r2SCAN predicts that PtSr$_{2}$Ge (space group No. 11) has an elastic stiffness C46 of -1.2 GPa.
r2SCAN gives ZnZr$_{3}$S (space group No. 63) an abs(C$_{Q}$) for S of 2.66 MHz and a highest ν$_{NQR}$(S) of 1.35 MHz.
r2SCAN gives filled skutterudite LaRu4As12 (space group Im-3) a distance between the nearest ruthenium and arsenic atoms of 2.46 Å and a distance between the nearest lanthanum and arsenic atoms of 3.26 Å.
r2SCAN predicts that TiMg (space group No. 59) has a total magnetic moment per atom of 0.0 μB per atom.
r2SCAN+SOC predicts that SnPt$_{2}$Ca (space group No. 123) has a density of states within about 0.2 eV of the Fermi energy of 0.436 states/eV per atom and an average v$_{F}$ of 6.637 10⁵ m/s.
HSE06 predicts that tetragonal rutile VO$_{2}$(110) (d$_{slab}$ = 12.8 Å) (remark: doubtful) has a computed band-gap energy of 0.7 eV. As measured, bulk VO2 (monoclinic M1, P21/c) has an optical gap of 0.6 eV (insulating phase).
HSE06 + SOC gives electrons in spinel MgGa2O4 (space group Fd-3m) a S (600 K, doping 1e+18 cm⁻³) of -433 μV/K, a S (600 K, doping 1e+19 cm⁻³) of -240 μV/K and a S (600 K, doping 1e+20 cm⁻³) of -84 μV/K.
HSE06 gives the neutral point defect Vac$_\text{Co}$ (next to 4 Fe, 2 Ni and 6 Pt) in Ni$_{4}$Pt$_{3}$Co$_{2}$Fe$_{3}$ (space group No. 6) (24-atom supercell, elemental reference states) (remark: doubtful: it includes the strain energy of another functional's geometry) a defect formation enthalpy ΔH$_{f}$ of 1.6 eV.
DD-RSH-CAM gives O substituting for H (site 1 of 3) in FrRb4H5 (space group Immm) (1 in 15) (remark: doubtful) a computed width of the largest electronic gap close to E$_{F}$ of 4.869 eV.
r2SCAN+rVV10 with HSE06 band edges predicts that the point defect Hg$_\text{In}$ in InHgAsSe (space group No. 160) (at the allowed chemical potentials that minimize its formation energy) has a defect formation energy at the valence band maximum (q = +1) of 1.77 eV, a defect formation energy at the valence band maximum (q = 0) of 1.10 eV and a defect formation energy at the valence band maximum (q = -1) of 1.12 eV.
r2SCAN+rVV10 with HSE06 band edges predicts that the tetragonal NbGa$_{3}$(112)/monoclinic Bi$_{2}$O$_{3}$(010) interface (remark: this method failed a lab check: a barrier's change between two metals on one substrate) has a φ$_{Bn}$ of 0.759 eV and a φ$_{Bp}$ of 2.30 eV.
HSE06 predicts that MoP(110) (space group No. 109) (d$_{slab}$ = 6.8 Å) has a workfunction of 4.3 eV.
MACE-MPA-0 (machine-learned potential) predicts that Ga$_{2}$In$_{3}$As$_{4}$Sb (space group No. 160) has a minimum optical phonon frequency ω$_{min}$ at the Γ point (imaginary modes negative) of 27.38 1/cm.
r2SCAN gives Sn$_{2}$ZnLu (space group No. 129) an a of 4.281 Å, a lattice constant c of 9.709 Å, a density ρ of 8.918 g/cm3 and a mean distance to the closest neighbouring atom of 2.926 Å.
r2SCAN predicts that Pb$_{2}$GeSe$_{4}$O$_{12}$ (space group No. 14) (300 K) has a lattice thermal conductivity (κ$_{l}$) along [100] of 1.6 W/m-K, a b-axis lattice thermal conductivity of 1.2 W/m-K and a lattice thermal conductivity κ$_{l}$ in the c direction of 1.7 W/m-K.
r2SCAN gives In$_{3}$BiNa$_{4}$O$_{8}$ (space group No. 166) a mean atomic volume of 13 Å^3/atom.
r2SCAN predicts that Sc3Rh2IrSn3 (space group P-62m) has a V$_{zz}$(Sn) of 13.7 ×10²¹ V/m² and a Sn-site field-gradient asymmetry parameter of 0.44.
r2SCAN gives InZn$_{2}$PdLa (space group No. 44) an average net Bader charge per La atom of 1.57 e, an average net Bader charge per Pd atom of -1.09 e, an average net Bader charge per Zn atom of -0.24 e and an average net Bader charge per In atom of 0.00 e.
PBEsol predicts that InGaB2P3Sb (space group Cm) (on the lattice of InGaB2As3Sb) has a minimum optical phonon frequency ω$_{min}$ at the Γ point (imaginary modes negative) of 52.22 1/cm.
r2SCAN+rVV10 predicts that Ho$_{21}$Cs$_{6}$Te$_{34}$Cl (space group No. 12) has an average net Bader charge per Cs atom of 0.82 e, an average net Bader charge per Ho atom of 1.77 e, an average net Bader charge per Te atom of -1.21 e and an average net Bader charge per Cl atom of -0.87 e.
r2SCAN predicts that Ce2H4S (space group R-3m) has an in-plane (ab) hole effective mass of 7.7 m_0 and a m*$_{h}$,∥c of 20 m_0.
r2SCAN + SOC predicts that free holes in Al$_{10}$ZnO$_{16}$ (space group No. 160) (remark: The holes are so heavy that they may hop rather than move in bands, which the calculation assumes) has a maximum S²σ/τ at room temperature of 9.6 ×10¹⁰ W/(m K² s), a maximum S²σ/τ at 600 K of 9.8 ×10¹⁰ W/(m K² s) and a maximum S²σ/τ at 900 K of 12 ×10¹⁰ W/(m K² s).
HSE06 gives Ca$_{5}$SrSe$_{6}$(010) (space group No. 12) (d$_{slab}$ = 18.9 Å) a mean distance to the closest neighbouring atom of 2.923 Å, a geometric slab thickness excluding atomic radii of 17.11 Å and a minimum distance between any two atoms of 2.853 Å.
r2SCAN+rVV10 gives RuRb$_{5}$O$_{4}$ (space group No. 129) a distance between the nearest ruthenium and oxygen atoms of 1.90 Å and a distance between the nearest rubidium and oxygen atoms of 2.72 Å.